BeMnSi2O6 (space group C2/c, #15) / r2SCAN+U / maximum integrated spin magnetization within an atomic sphere: 4.20 Bohr magnetons
KCoP3O9 (space group P-6c2, #188) / r2SCAN+U / maximum integrated spin magnetization within an atomic sphere: 2.67 Bohr magnetons / average spin splitting within 1 eV below the valence band maximum: 0.004 eV / average spin splitting in the lowest 1 eV of unoccupied states: 0.00 eV / ΔE (lowest non-altermagnetic order minus lowest altermagnetic order): 0.0 meV per magnetic atom
RbPdUS3 (space group Cmcm, #63) / r2SCAN+rVV10 / maximum integrated spin magnetization within an atomic sphere: 1.43 Bohr magnetons
RbMn3AlO8 (space group Cm, #8) / r2SCAN+U / maximum integrated spin magnetization within an atomic sphere: 2.61 Bohr magnetons
AmSe2I2 (space group P-1) / r2SCAN+rVV10 / maximum integrated spin magnetization within an atomic sphere: 5.96 Bohr magnetons
CaRuO4 (space group P-1, #2) / r2SCAN / maximum integrated spin magnetization within an atomic sphere: 0.80 Bohr magnetons
SrRuO3 (space group Cmcm) / r2SCAN / maximum integrated spin magnetization within an atomic sphere: 1.02 Bohr magnetons / ΔE (lowest non-altermagnetic order minus lowest altermagnetic order): -58 meV per magnetic atom; vs experiment: SrRuO3 (perovskite, Pnma): ordered moment 1.4 μB (for Ru, neutron diffraction)
TaFe4Al3 (space group P4/mmm, #123) / r2SCAN / maximum integrated spin magnetization within an atomic sphere: 2.19 Bohr magnetons